NiAl7 (P-6m2)
functional: PET-OMat-S (machine-learned potential)
conventional cell volume (8 atoms): 123.7 Å³

Cs3RbCl4 (Im-3m)
functional: rev-vdW-DF2
conventional cell volume: 539.9 Å³
number of formula units Z: 2

Nb4Ru5Ir (P-1)
functional: GGA-PBEsol
conventional cell volume (10 atoms): 151.6 Å³

TlGaS2 (thallium gallium sulfide) (I4/mcm)
functional: PET-OMAD-S (machine-learned potential)
conventional cell volume: 366.8 Å³
number of atoms in the cell: 16

MnBO3 (C2/c)
functional: r²SCAN
conventional cell volume: 180.8 Å³
number of formula units Z: 4

COTe (R3m)
functional: HSE06+D3
conventional cell volume (hexagonal axes, 9 atoms): 272.0 Å³

NaH3ZnO3 (P42bc)
functional: PET-OMAD-S (machine-learned potential)
conventional cell volume: 606.0 Å³
number of formula units Z: 8
volume per atom: 9.469 Å³

In2AlGaAs3Sb (Pm)
functional: LDA
conventional cell volume (8 atoms): 209.1 Å³